La3MnSe6 (Cmc21) by r²SCAN+rVV10 → electrons per atom (filled shells, La 5d) 1.8, electrons per atom (filled shells, La 4f) 0.2, band centre from the Fermi level (filled shells, La 4f) -1.27 eV, electrons per atom (filled shells, Mn 3d) 5.3, band centre from the Fermi level (filled shells, Mn 3d) -2.81 eV, electrons per atom (filled shells, Se 4p) 4.7